First-principles data

We ran r2SCAN meta-GGA on AgZnCdGaTe4 (Pm) and found that its polycrystalline transverse sound velocity is 1.664 km/s and its θD from elastic constants is 176.3 K.
When BeZn3Te3S (R3m) is calculated with PET-MAD-S 1.6 (machine-learned potential), the polycrystalline transverse sound velocity is 2.415 km/s and the θD from elastic constants is 275.0 K.
When Al2PAs (P21/m) is calculated with DFT-LDA, the polycrystalline transverse sound velocity is 3.618 km/s, the θD from elastic constants is 428.7 K and the hole conductivity effective mass (directional harmonic mean) is 0.206 m_e.
When Al2Ga2TiO8 (C2/m) is calculated with SevenNet-0 (machine-learned potential), the polycrystalline transverse sound velocity is 4.024 km/s and the θD from elastic constants is 599.4 K.
We ran DFT (PBEsol) on Fe8Al3 (R-3m) and found that its polycrystalline transverse sound velocity is 3.468 km/s and its θD from elastic constants is 510.7 K.
We ran DFT (PBEsol) on NaAsSe3 (C2/m) and found that its polycrystalline transverse sound velocity is 1.043 km/s and its θD from elastic constants is 118.5 K.
When CoIrGe2 (Pmn21) is calculated with PET-OMat-S (machine-learned potential), the polycrystalline transverse sound velocity is 2.408 km/s and the θD from elastic constants is 326.7 K.
We ran DFT (PBEsol) on BaSrCdSb2 (Cmc21) and found that its polycrystalline transverse sound velocity is 1.872 km/s and its θD from elastic constants is 190.8 K.
When K2MgZnSTe2 (Cm) is calculated with DFT (PBEsol), the polycrystalline transverse sound velocity is 1.747 km/s and the θD from elastic constants is 186.4 K.
When ScNiRh2B2 (Cccm) is calculated with DFT (PBEsol), the polycrystalline transverse sound velocity is 3.925 km/s and the θD from elastic constants is 573.4 K.
We ran HSE06 hybrid DFT on TiTaCoAl5 (P4/mmm) (remark: not the ground state) and found that its polycrystalline transverse sound velocity is 3.930 km/s and its θD from elastic constants is 518.8 K.
We ran SevenNet-0 (machine-learned potential) on Na2HgSnSe3S (P1) and found that its polycrystalline transverse sound velocity is 1.191 km/s and its θD from elastic constants is 127.6 K.